DFT results

Compound & Functional & Remark & Result \\
\hline
amorphous GeTeSeS (atomic ratio Ge:Te:Se:S = 32:50:13:5) & r2SCAN+rVV10 & a learned potential made the glass & density d 5.02 g/cm3 \\
amorphous Ti–Hf–O (29.3 at.% Ti, 4 at.% Hf and 66.7 at.% O) & r2SCAN+rVV10 & a learned potential made the glass & volumetric mass density 4.608 g/cm3; modulus of elasticity in tension 128.788 GPa; mean cation coordination number 5.747; mean bond distance 1.960 angstrom; ΔEf -3.350 eV/atom \\